Calculated properties

r2SCAN meta-GGA gives hocartite (SnFeAg₂S₄) a rms displacement along one axis at 298 K (Ag) of 0.177 Å, a rms displacement along one axis at 298 K (Fe) of 0.119 Å, a rms displacement along one axis at 298 K (Sn) of 0.110 Å and a rms displacement along one axis at 298 K (S) of 0.123 Å.
DFT (PBEsol) gives hexagonal InAgZr (P6̄2m, #189) an energy of formation of -0.2 eV per atom.
r2SCAN meta-GGA predicts that monoclinic K₂Br₃F₆ (C2/c, #15) has an electrons per atom (filled shells, K 3p) of 6.0, a band centre from the Fermi level (filled shells, K 3p) of -11.71 eV, an electrons per atom (filled shells, Br 4p) of 4.3, a band centre from the Fermi level (filled shells, Br 4p) of -2.84 eV, an electrons per atom (filled shells, F 2p) of 5.5 and a band centre from the Fermi level (filled shells, F 2p) of -3.84 eV.
r2SCAN meta-GGA gives NaNpO(PO4) (C2/c) a mean electron mass of 4.40 electron masses.
HISS predicts that LaMn2SbAs (Cmcm) (remark: doubtful) has a volume of 24 Å³ per atom.
HSE06 hybrid DFT gives orthorhombic Al₂CuPd₆ (Fmmm, #69) a volume of 14 Å³ per atom.
r2SCAN meta-GGA predicts that hexagonal Al₃MnHf₃Si₂ (P6̄2m, #189) has a resistivity times mean free path along worst axis of 45.6 ×10⁻¹⁶ Ω m².
HSE06+BSE gives Sr2ScAuO6 (Fm-3m) a binding energy of the lowest direct exciton of 0.915 eV.
r²SCAN+U predicts that a disordered solid solution of (FeₓIn₁₋ₓ)₂O₃ (x = 0.125) (R3̄c, #167) has a mean sizes of spin moments in atomic spheres (Fe) of 3.98 μB.
r2SCAN meta-GGA predicts that BaNiCuAs2 (I-4m2) has a resistivity times mean free path along worst axis of 31.4 ×10⁻¹⁶ Ω m².
r2SCAN meta-GGA gives rhombohedral La₆O₈Se (R3̄, #148) a rms displacement along one axis at 298 K (La) of 0.085 Å, a rms displacement along one axis at 298 K (O) of 0.113 Å and a rms displacement along one axis at 298 K (Se) of 0.078 Å.
r2SCAN meta-GGA gives tetragonal In₃NbZr₄ (I4/mcm, #140) an electrons per atom (filled shells, In 5p) of 2.4 and a band centre from the Fermi level (filled shells, In 5p) of -2.14 eV.
HSE06 hybrid DFT gives Mn3Sb(PO4)4 (Pm) a sizes of the largest moments within atomic spheres (Mn) of 4.22 μB.
DFT-LDA predicts that rhombohedral IrKS₂ (R3m, #160) (uniaxial strain ∥ [0001]: +1.5%) has a lowest optical phonon at the zone centre (negative if imaginary) of 115.1 cm⁻¹.
r2SCAN meta-GGA predicts that Ti2AuGa2 (P4/mbm) has a shear modulus of 85.7 GPa, a Young's modulus of 212 GPa, a Poisson ratio of 0.24, a density of 8.81 g/cm³, a hydrostatic bulk modulus of 133 GPa and a universal anisotropy index of 0.27.
r2SCAN meta-GGA predicts that cubic Tm₆HoS₈ (Fm3̄m, #225) has a bulk modulus of 94 GPa.